DFT results

Q: What does DFT-PBEsol give for Al2Fe5 [R-3m]?
A: The Drude plasma energy ħω_p in the majority-spin channel is 3.6 eV, the Fermi-level DOS of majority-spin electrons is 0.24 per eV per atom, the electron-phonon coupling strength in the majority-spin channel is 0.17, the spin-resolved λ_tr for the majority channel is 0.18, the plasma frequency of the minority-spin carriers is 1.4 eV and the N(E_F) for minority spin is 0.34 per eV per atom.

Q: What does PBEsol with spin–orbit coupling give for Ir2ZnB2 [I4/mmm]?
A: The plasma energy ħω_p is 2.5 eV, the r.m.s. band velocity at the Fermi level is 0.49 ×10⁶ m/s, the Allen–Dynes logarithmically averaged phonon energy is 17 meV, the ħω̄_2 is 37 meV, the λ⟨ω²⟩ is 130 meV² and the phonon energy ħω where cumulative λ(ω) reaches λ/2 is 15 meV.

Q: What does DFT-r2SCAN give for Ca5Cu2Ga [I4/mcm]?
A: The plasma energy ħω_p along a is 2.5 eV and the plasma frequency ω_p along c is 2.4 eV.

Q: What does DFT-r2SCAN give for CuSc3O [Cmcm]?
A: The plasma energy ħω_p along a is 2.8 eV, the ħω_p,b is 1.5 eV and the plasma frequency ω_p along c is 2.5 eV.

Q: What does DFT-r2SCAN give for InMg3Y4 [R-3m]?
A: The plasma energy ħω_p is 2.8 eV, the r.m.s. band velocity at the Fermi level is 0.30 ×10⁶ m/s, the spin-summed Fermi-level DOS is 0.89 per eV per atom, the electron-phonon coupling parameter λ_ep is 0.29, the λ_tr is 0.34 and the energy below which phonons contribute 50% of the transport coupling constant λ_tr is 13 meV.

Task: estimate the PBEsol with spin–orbit coupling result for HfNi2Sb [P63/mmc].
Answer: plasma energy ħω_p along a 3.7 eV and plasma frequency ω_p along c 1.8 eV

Task: estimate the DFT-r2SCAN result for NiAs-type palladium antimonide.
Answer: plasma energy ħω_p 6.8 eV, r.m.s. band velocity at the Fermi level 0.94 ×10⁶ m/s, spin-summed Fermi-level DOS 0.42 per eV per atom, electron-phonon coupling parameter λ_ep 0.54, λ_tr 0.61 and energy below which phonons contribute 50% of the transport coupling constant λ_tr 8.0 meV

Task: estimate the DFT-r2SCAN result for Sc2GeSe [R-3m].
Answer: plasma energy ħω_p 2.5 eV, r.m.s. band velocity at the Fermi level 0.57 ×10⁶ m/s, Allen–Dynes logarithmically averaged phonon energy 22 meV, ħω̄_2 25 meV, λ⟨ω²⟩ 79 meV² and phonon energy ħω where cumulative λ(ω) reaches λ/2 28 meV

Q: What does DFT-r2SCAN give for ErOs2Si2 [I4/mmm]?
A: The plasma energy ħω_p is 4.8 eV, the r.m.s. band velocity at the Fermi level is 0.54 ×10⁶ m/s, the spin-summed Fermi-level DOS is 0.50 per eV per atom, the electron-phonon coupling parameter λ_ep is 0.36, the λ_tr is 0.39 and the energy below which phonons contribute 50% of the transport coupling constant λ_tr is 13 meV.

Task: estimate the DFT-r2SCAN result for beta-molybdenum digermanide [I4/mmm].
Answer: plasma energy ħω_p 2.2 eV, r.m.s. band velocity at the Fermi level 0.52 ×10⁶ m/s, Allen–Dynes logarithmically averaged phonon energy 22 meV, ħω̄_2 25 meV, λ⟨ω²⟩ 66 meV² and phonon energy ħω where cumulative λ(ω) reaches λ/2 24 meV

Task: estimate the PBEsol with spin–orbit coupling result for Mg4IrCu [I422].
Answer: plasma energy ħω_p 2.5 eV, r.m.s. band velocity at the Fermi level 0.46 ×10⁶ m/s, spin-summed Fermi-level DOS 0.20 per eV per atom, electron-phonon coupling parameter λ_ep 0.12, λ_tr 0.12 and energy below which phonons contribute 50% of the transport coupling constant λ_tr 16 meV

Q: What does PBEsol with spin–orbit coupling give for Hf5Si3 [P63/mcm]?
A: The plasma energy ħω_p along a is 2.5 eV and the plasma frequency ω_p along c is 3.4 eV.